Calculated properties

* trigonal Nb3TeICl6 in P3m1, No. 156: r²SCAN+rVV10 mean atomic volume 26 Å³ per atom
* orthorhombic SrNi5Sb3 in Cmcm, No. 63: DFT (r2SCAN) mean atomic volume 18 Å³ per atom
* tetragonal TiZrCN in P4mm, No. 99, H_C defect (next to 5 Ti and 1 Zr), 1 out of 8: optPBE-vdW mean density of states in a window of roughly ±0.4 eV centred on EF 0.347 states/eV per atom
* alpha-quartz SiO2 in P3221, Al on Si's site next to interstitial H: DFT (r2SCAN) binding energy of the complex for (Al_Si-H_i)^• formed from Al_Si^× + H_i^• (> 0 is attractive) 0.77 eV, binding energy of the complex for (Al_Si-H_i)^× formed from Al_Si′ + H_i^• (> 0 is attractive) 1.76 eV
* monoclinic C4H16Cl4FeN2 in P21/c, No. 14, at 2 GPa: TM largest on-site spin moment 3.428 μ_B
* orthorhombic Nb3Fe3Ni3In2Ga in Imm2, No. 44: DFT-PBEsol mean atomic volume 14 Å³ per atom
* Pt(100)/triclinic HfZrO4(101) [baddeleyite (-101)]: r²SCAN+rVV10 shortest distance across the interface 1.97 Å, interfacial dipole energy 0.874 eV
* Ca6IrTe2 in P-62m: r²SCAN+rVV10 11 component of the elastic stiffness tensor in Voigt notation 66.7 GPa, 12 component of the elastic stiffness tensor in Voigt notation 27.2 GPa, 13 component of the elastic stiffness tensor in Voigt notation 24.5 GPa, 33 component of the elastic stiffness tensor in Voigt notation 64.0 GPa, 44 component of the elastic stiffness tensor in Voigt notation 31.4 GPa
* tetragonal TaCoAl5 in P4/mmm, No. 123: DFT (r2SCAN) heat of formation -0.3 eV atom⁻¹
* cubic LiRu2Si in Fm-3m, No. 225: PBEsol with the coupling to phonons γ 14.32 mJ/(mol K²)
* orthorhombic hafnium oxide in Pca21, No. 29, Pd_Hf defect: hybrid DFT (HSE06) 0–0 transition energy for electron capture starting from charge state -1 3.31 eV, structural relaxation energy after a defect of charge -1 captures an electron 1.20 eV, mean phonon energy ħω for electron capture at q = -1 61 meV, lower limit on the Huang–Rhys factor for electron capture by a center of charge -1 19.7, classical CC-diagram barrier to nonradiative electron trapping by a defect of charge -1 0.93 eV, PL peak position for radiative electron capture by the -1 charge state 2.11 eV
* trigonal CaTlO6Br in P312, No. 149: DFT (LDA) electron effective mass m* 0.40 mₑ
* CaAl2Te2Se2 in Pnc2, on the lattice of SrAl2Te2Se2: PBE0 theoretical bandgap 3.5 eV
* cubic ZrCoRhGa in F-43m, No. 216: DFT (r2SCAN) ε″ (interband, 0.5 eV) 40, ε″ (interband, 0.75 eV) 24, ε″ (interband, 1 eV) 18, ε″ (interband, 1.25 eV) 17, ε″ (interband, 1.5 eV) 16, ε″ (interband, 2 eV) 15
* rhombohedral NaSnS2 in R-3m, No. 166: DFT (r2SCAN) optical absorption per unit volume of a small spherical particle in water between 400 and 700 nm 3.4 μm²/μm³, optical absorption per unit volume of a small spherical particle in water between 700 and 1350 nm 10 μm²/μm³
* hexagonal Mg4Ir2InSi in P-6m2, No. 187: DFT (r2SCAN) average Mg Bader charge 1.55 e, average Ir Bader charge -3.04 e, average In Bader charge 0.02 e, average Si Bader charge -0.13 e